PBE predicts that CeIr2BeSi (P4/nmm) has a magnetic moment of 0.69 μB per formula unit.